First-principles data

compound & symmetry & method & energy above the convex hull [meV per atom] & density [g cm⁻³] \\
\hline
Fe7Ti5O18 & P1 & r²SCAN+U & 11 & 4.83 \\